Computed values

* FK (Fm-3m), +1.6% biaxial strain in the (111) plane, other dimensions held: PBEsol+D3(BJ) computed electronic band gap 6.21 eV [experiment: unstrained FK (rocksalt, Fm-3m): band gap = 10.7 eV]
* atokite (Pd3Sn), -3% biaxial strain in the (001) plane, other dimensions held: HSE computed electronic band gap 0.00 eV